Computed values

| Formula | Space group | Functional | Unit cell volume [Å³] | Number of formula units Z |
|---|---|---|---|---|
| BiInO4 | P2/c | r2SCAN meta-GGA | 156.7 | 2 |